With r2SCAN+rVV10, we obtain for YbBiCl$_{6}$ (No. 5) a magnitude of the Yb spin magnetic moment with spin-orbit coupling of 0.79 μ_B.